Computed values

Ag2CdSnTe4 in I-42m | TM | cell volume V 528.4 Å³ | number of formula units Z 2
trigonal Na2Cu4S3 (sodium copper sulfide) in P-31m | r2SCAN+rVV10 | cell volume V 315.0 Å³ | number of atoms in the cell 18
monoclinic GST-225 in Cm | r2SCAN | cell volume V (Z = 2) 572.7 Å³
TaV2W2Si10 in I4/mmm | r2SCAN | cell volume V 399.3 Å³ | number of formula units Z 2 | volume per atom 13.31 Å³